First-principles data

[a symmetry test for polarity (on r2SCAN+rVV10's structure)] CaBrCl (space group Pbca): intrinsic coercive electric field Ec = 0.0 MV/cm